Computed values

According to DFT (PBEsol), Au$_3$SbSe$_4$ [I-42m] has a mean atomic volume of 26.4 Å3/atom.